* trigonal NiPt$_2$O$_6$ (space group No. 162): r2SCAN+U energy above the ground-state hull 77 meV/atom, density of states at the Fermi level 0.32 per eV per atom, bare electronic specific heat coefficient γ 6.84 mJ/(mol K²), mass per unit volume 9.40 g/cm^3, formation enthalpy with spin-orbit coupling -0.707 eV/atom
* Sr5Au6 (space group Cmmm): DFT-r2SCAN energy above the ground-state hull 2 meV/atom, atomization energy per atom 3.50 eV/atom, density of states at the Fermi level 0.41 per eV per atom, bare electronic specific heat coefficient γ 10.6 mJ/(mol K²), mass per unit volume 8.54 g/cm^3, formation enthalpy with spin-orbit coupling -0.807 eV/atom
* triclinic Y$_3$CoAg (space group No. 2): DFT-r2SCAN energy above the ground-state hull 64 meV/atom, atomization energy per atom 4.11 eV/atom, density of states at the Fermi level 0.80 per eV per atom, bare electronic specific heat coefficient γ 9.45 mJ/(mol K²), mass per unit volume 5.79 g/cm^3
* monoclinic MnScBr$_6$ (space group No. 12): r2SCAN+U+rVV10 energy above the ground-state hull 102 meV/atom, density of states at the Fermi level 0.31 per eV per atom, bare electronic specific heat coefficient γ 5.76 mJ/(mol K²), mass per unit volume 4.28 g/cm^3
* tetragonal V$_2$AlSb$_3$ (space group No. 115): DFT-r2SCAN energy above the ground-state hull 169 meV/atom, atomization energy per atom 3.53 eV/atom, density of states at the Fermi level 0.22 per eV per atom, bare electronic specific heat coefficient γ 3.12 mJ/(mol K²), mass per unit volume 7.30 g/cm^3, formation enthalpy with spin-orbit coupling -0.102 eV/atom
* Zr2PdAl3 (space group P63/mmc): DFT-r2SCAN energy above the ground-state hull 0.0 meV/atom, atomization energy per atom 5.13 eV/atom, density of states at the Fermi level 0.50 per eV per atom, bare electronic specific heat coefficient γ 7.02 mJ/(mol K²), mass per unit volume 5.91 g/cm^3
* tetragonal V$_2$AuGa (space group No. 129): DFT-r2SCAN energy above the ground-state hull 54 meV/atom, atomization energy per atom 4.09 eV/atom, density of states at the Fermi level 0.76 per eV per atom, bare electronic specific heat coefficient γ 7.16 mJ/(mol K²), mass per unit volume 10 g/cm^3, formation enthalpy with spin-orbit coupling -0.202 eV/atom
* tetragonal Ni$_9$GaSi$_2$ (space group No. 123): DFT-r2SCAN energy above the ground-state hull 0.0 meV/atom, atomization energy per atom 4.89 eV/atom, density of states at the Fermi level 0.61 per eV per atom, bare electronic specific heat coefficient γ 17.3 mJ/(mol K²), mass per unit volume 8.52 g/cm^3
* orthorhombic CaNi$_5$Sn (space group No. 62): DFT-r2SCAN energy above the ground-state hull 43 meV/atom, atomization energy per atom 4.26 eV/atom, density of states at the Fermi level 0.83 per eV per atom, bare electronic specific heat coefficient γ 13.79 mJ/(mol K²), mass per unit volume 7.63 g/cm^3, formation enthalpy with spin-orbit coupling -0.172 eV/atom
* orthorhombic SrFePdAl$_5$ (space group No. 44): DFT-r2SCAN energy above the ground-state hull 59 meV/atom, atomization energy per atom 3.97 eV/atom, density of states at the Fermi level 0.34 per eV per atom, bare electronic specific heat coefficient γ 6.48 mJ/(mol K²), mass per unit volume 4.29 g/cm^3
* LaNiRhAl2 (space group P4/nmm): DFT-r2SCAN energy above the ground-state hull 48 meV/atom, atomization energy per atom 4.98 eV/atom, density of states at the Fermi level 0.54 per eV per atom, bare electronic specific heat coefficient γ 6.40 mJ/(mol K²), mass per unit volume 6.48 g/cm^3
* hexagonal MgCo$_6$SbAs$_3$ (space group No. 187): DFT-r2SCAN energy above the ground-state hull 163 meV/atom, atomization energy per atom 3.81 eV/atom, density of states at the Fermi level 0.39 per eV per atom, bare electronic specific heat coefficient γ 10.1 mJ/(mol K²), mass per unit volume 7.95 g/cm^3, formation enthalpy with spin-orbit coupling -0.065 eV/atom
* CaEu2AsBr3 (space group P4/mmm): r2SCAN+rVV10 energy above the ground-state hull 17 meV/atom, atomization energy per atom 4.10 eV/atom, density of states at the Fermi level 0.05 per eV per atom, bare electronic specific heat coefficient γ 0.84 mJ/(mol K²), mass per unit volume 4.99 g/cm^3
* Ag3ZnGa12 (space group P4/mmm): DFT-r2SCAN energy above the ground-state hull 149 meV/atom, atomization energy per atom 2.62 eV/atom, density of states at the Fermi level 0.36 per eV per atom, bare electronic specific heat coefficient γ 13.6 mJ/(mol K²), mass per unit volume 7.29 g/cm^3
* trigonal Rb$_3$CaCr$_2$Br$_9$ (space group No. 164): r2SCAN+U+rVV10 energy above the ground-state hull 41 meV/atom, density of states at the Fermi level 0.07 per eV per atom, bare electronic specific heat coefficient γ 2.6 mJ/(mol K²), mass per unit volume 4.00 g/cm^3
* monoclinic CaIn$_2$SnTe$_4$ (space group No. 10): r2SCAN+rVV10 energy above the ground-state hull 96 meV/atom, atomization energy per atom 3.30 eV/atom, density of states at the Fermi level 0.49 per eV per atom, bare electronic specific heat coefficient γ 9.20 mJ/(mol K²), mass per unit volume 6.02 g/cm^3, formation enthalpy with spin-orbit coupling -0.669 eV/atom
* HfZrSi (space group P-62m): DFT-r2SCAN energy above the ground-state hull 25 meV/atom, atomization energy per atom 6.36 eV/atom, density of states at the Fermi level 0.41 per eV per atom, bare electronic specific heat coefficient γ 2.91 mJ/(mol K²), mass per unit volume 8.53 g/cm^3, formation enthalpy with spin-orbit coupling -0.786 eV/atom
* tetragonal Ba$_3$Ni$_2$O$_6$ (space group No. 139): r2SCAN+U energy above the ground-state hull 64 meV/atom, density of states at the Fermi level 0.44 per eV per atom, bare electronic specific heat coefficient γ 11.3 mJ/(mol K²), mass per unit volume 6.22 g/cm^3
* tetragonal Sc$_2$AuGa$_2$ (space group No. 127): DFT-r2SCAN energy above the ground-state hull 2 meV/atom, atomization energy per atom 4.19 eV/atom, density of states at the Fermi level 0.50 per eV per atom, bare electronic specific heat coefficient γ 5.95 mJ/(mol K²), mass per unit volume 7.66 g/cm^3, formation enthalpy with spin-orbit coupling -0.771 eV/atom
* tetragonal YMnRhSi$_2$ (space group No. 119): DFT-r2SCAN energy above the ground-state hull 0.0 meV/atom, atomization energy per atom 5.36 eV/atom, density of states at the Fermi level 0.34 per eV per atom, bare electronic specific heat coefficient γ 4.00 mJ/(mol K²), mass per unit volume 6.14 g/cm^3
* tetragonal Au$_2$PtAl (space group No. 99): DFT-r2SCAN energy above the ground-state hull 114 meV/atom, atomization energy per atom 4.47 eV/atom, density of states at the Fermi level 0.28 per eV per atom, bare electronic specific heat coefficient γ 2.60 mJ/(mol K²), mass per unit volume 15.94 g/cm^3, formation enthalpy with spin-orbit coupling -0.427 eV/atom
* tetragonal CoCuRhS4 (space group P4122, tetragonal): DFT-r2SCAN energy above the ground-state hull 4 meV/atom, atomization energy per atom 4.24 eV/atom, density of states at the Fermi level 0.61 per eV per atom, bare electronic specific heat coefficient γ 10.08 mJ/(mol K²), mass per unit volume 5.27 g/cm^3
* LaAg2Al3 (space group P6/mmm): DFT-r2SCAN energy above the ground-state hull 0.0 meV/atom, atomization energy per atom 3.82 eV/atom, density of states at the Fermi level 0.29 per eV per atom, bare electronic specific heat coefficient γ 4.08 mJ/(mol K²), mass per unit volume 6.07 g/cm^3
* CaGaN (space group P4/nmm): DFT-r2SCAN energy above the ground-state hull 0.0 meV/atom, atomization energy per atom 4.10 eV/atom, density of states at the Fermi level 0.14 per eV per atom, bare electronic specific heat coefficient γ 0.99 mJ/(mol K²), mass per unit volume 4.32 g/cm^3; vs experimental value: CaGaN (phase not stated): density 4.29 g/cm³ (tetragonal)
* tetragonal Y$_5$Cu$_2$Bi (space group No. 140): DFT-r2SCAN energy above the ground-state hull 2 meV/atom, atomization energy per atom 4.25 eV/atom, density of states at the Fermi level 0.95 per eV per atom, bare electronic specific heat coefficient γ 17.92 mJ/(mol K²), mass per unit volume 6.26 g/cm^3, formation enthalpy with spin-orbit coupling -0.400 eV/atom
* monoclinic Pd$_8$ZnBi$_2$ (space group No. 12): DFT-r2SCAN energy above the ground-state hull 51 meV/atom, atomization energy per atom 3.78 eV/atom, density of states at the Fermi level 0.42 per eV per atom, bare electronic specific heat coefficient γ 10.8 mJ/(mol K²), mass per unit volume 11.97 g/cm^3, formation enthalpy with spin-orbit coupling -0.218 eV/atom
* cubic IrHgIn$_3$ (space group No. 221): DFT-r2SCAN energy above the ground-state hull 0.0 meV/atom, atomization energy per atom 3.17 eV/atom, density of states at the Fermi level 0.24 per eV per atom, bare electronic specific heat coefficient γ 2.85 mJ/(mol K²), mass per unit volume 8.87 g/cm^3, formation enthalpy with spin-orbit coupling -0.206 eV/atom
* orthorhombic Ti$_2$NiP$_5$ (space group No. 62): DFT-r2SCAN energy above the ground-state hull 0.0 meV/atom, atomization energy per atom 4.69 eV/atom, density of states at the Fermi level 0.24 per eV per atom, bare electronic specific heat coefficient γ 4.48 mJ/(mol K²), mass per unit volume 4.48 g/cm^3
* monoclinic La$_3$Pt$_2$Au$_4$ (space group No. 12): DFT-r2SCAN energy above the ground-state hull 15 meV/atom, atomization energy per atom 5.07 eV/atom, density of states at the Fermi level 0.54 per eV per atom, bare electronic specific heat coefficient γ 11.43 mJ/(mol K²), mass per unit volume 12.4 g/cm^3, formation enthalpy with spin-orbit coupling -0.961 eV/atom
* trigonal La$_3$N$_2$Se (space group No. 164): DFT-r2SCAN energy above the ground-state hull 0.0 meV/atom, atomization energy per atom 5.76 eV/atom, density of states at the Fermi level 0.23 per eV per atom, bare electronic specific heat coefficient γ 3.18 mJ/(mol K²), mass per unit volume 6.74 g/cm^3
* tetragonal Pd$_3$Cu$_4$Ag (space group No. 139): DFT-r2SCAN energy above the ground-state hull 13 meV/atom, atomization energy per atom 3.94 eV/atom, density of states at the Fermi level 0.23 per eV per atom, bare electronic specific heat coefficient γ 4.40 mJ/(mol K²), mass per unit volume 10.5 g/cm^3
* ScMo3 (space group Immm): DFT-r2SCAN energy above the ground-state hull 95 meV/atom, atomization energy per atom 5.13 eV/atom, density of states at the Fermi level 0.95 per eV per atom, bare electronic specific heat coefficient γ 8.92 mJ/(mol K²), mass per unit volume 8.31 g/cm^3